Simulation summary

Formula; Symmetry; Functional; Remark; Result; experiment
C₄H₁₀Cl₄O₂W; Cc; r2SCAN+rVV10; -; "energy above the ground-state hull 163 meV/atom; cohesion energy 4.03 eV atom⁻¹; density ρ 2.66 g/cm³; ΔE_f with SOC -0.530 eV atom⁻¹"; -
C12H23PSe; P-1; r2SCAN+rVV10; -; "energy above the ground-state hull 41 meV/atom; cohesion energy 4.28 eV atom⁻¹; density ρ 1.49 g/cm³"; -
Cs₃CdGe₂Br₉; P3̄m1; r2SCAN+rVV10; -; "energy above the ground-state hull 16 meV/atom; cohesion energy 2.98 eV atom⁻¹; density ρ 4.57 g/cm³"; -
NaZnGaF₆; P3̄1c; r2SCAN; -; "energy above the ground-state hull 0.0 meV/atom; cohesion energy 4.04 eV atom⁻¹; density ρ 4.02 g/cm³"; -
Ba₅Nb₄O₁₅; P3̄m1; r2SCAN; -; "energy above the ground-state hull 0.0 meV/atom; cohesion energy 6.48 eV atom⁻¹; density ρ 6.24 g/cm³"; -
CsTlPbBr₆; P312; r2SCAN+rVV10; -; "energy above the ground-state hull 65 meV/atom; cohesion energy 2.72 eV atom⁻¹; density ρ 4.57 g/cm³; ΔE_f with SOC -1.000 eV atom⁻¹"; -
K3Nd(PO4)2; P21/m; r2SCAN; 4f levels left out; "energy above the ground-state hull 0.0 meV/atom; density ρ 3.74 g/cm³"; density 3.75 g/cm³ (monoclinic, from lattice constants)
C₆H₄N₆O₈Pb₃; C2/c; r2SCAN+rVV10; -; "energy above the ground-state hull 9 meV/atom; cohesion energy 5.15 eV atom⁻¹; density ρ 5.08 g/cm³; ΔE_f with SOC -0.803 eV atom⁻¹"; -
C4H10DyN3O12; P-1; r2SCAN+rVV10; 4f levels left out; "energy above the ground-state hull 349 meV/atom; density ρ 2.68 g/cm³"; -
MgRh₂Se₄; Fd3̄m; r2SCAN; -; "energy above the ground-state hull 32 meV/atom; cohesion energy 4.00 eV atom⁻¹; density ρ 6.06 g/cm³"; -
beta-FeSO₄; -; r2SCAN+U; -; "energy above the ground-state hull 0.0 meV/atom; density ρ 3.53 g/cm³"; FeSO4 (phase not stated): density 3.65 g/cm³
TeS7Cl2; Pnma; r2SCAN+rVV10; -; "energy above the ground-state hull 0.0 meV/atom; cohesion energy 2.88 eV atom⁻¹; density ρ 2.67 g/cm³; ΔE_f with SOC -0.210 eV atom⁻¹"; -